Computed values

La2NbVO8 (space group I-4) was studied in SevenNet-0 (machine-learned potential), where its unit-cell volume equals 340.6 Å³ and its number of atoms in the cell equals 24. Within EAM (force field), PtCu3 (space group R-3m, No. 166) is found to have a cell volume V (hexagonal axes, 12 atoms) of 148.1 Å³ and a volume per atom of 12.34 Å³.